Computed values

We ran r2SCAN+rVV10 shifted to the HSE06 gap on C7H8ClNO2 in P2_1/c and found that its refractive index extrapolated to infinite wavelength is 1.76, its ε∞ is 3.08, its refractive index at 589 nm is 1.80, its long-wavelength birefringence is 0.218, its birefringence Δn at 589 nm is 0.244 and its Abbe number Vd is 24. We ran r2SCAN+rVV10 on LuYAsTe in R3m and found that its formation enthalpy is -1.7 eV atom⁻¹. We ran r2SCAN+rVV10 with HSE06 band edges on P on S's site in InS in R3m (site 3a at 0 0 0.29, in the growth that favours it most) and found that its ΔEf(q = 0) with the Fermi energy at the VBM is 1.58 eV and its ΔEf(q = -1) with the Fermi energy at the VBM is 1.90 eV. When Pb4SBr6 in Cm is calculated with r2SCAN+rVV10, the electron effective mass mn* (density of states) is 0.37 m_e, the conduction band effective density of states Nc at 300 K is 5.7e+18 per cm³, the energy distance from the lowest conduction band to the next is 0.78 eV, the hole effective mass mp* is 3.8 m_e, the hole DOS effective mass is 4.4 m_e and the hole effective density of states (Nv) at 300 K is 2.3e+20 per cm³. When a (0 0 1) slab of Ca23ZnSn4O32 in Cmmm is calculated with r2SCAN, the surface energy σ is 0.8 J/m^2. We ran DD-RSH-CAM on O vacancy in Mg2Al4Si5O18 in Cccm (site 16m at 0.08 0.06 0.15) and found that its (2+/0) thermodynamic transition level above the valence band edge is 5.45 eV, its (2+/0) thermodynamic transition level below the conduction band edge is 4.43 eV, its acceptor ionization energy (0/1−) is 9.32 eV and its (0/1−) thermodynamic transition level below the conduction band edge is 0.57 eV. We ran r2SCAN on Rb4PbO4 in P-1 and found that its average frequency weighted by the Rb partial VDOS is 83 cm⁻¹, its average frequency weighted by the Pb partial VDOS is 117 cm⁻¹ and its average frequency weighted by the O partial VDOS is 298 cm⁻¹. When TiCuAl in P6_3/mmc is calculated with PBEsol+SOC, the near-Fermi-level density of states (DOS, window half-width ≈ 0.2 eV) is 0.968 states/eV per atom.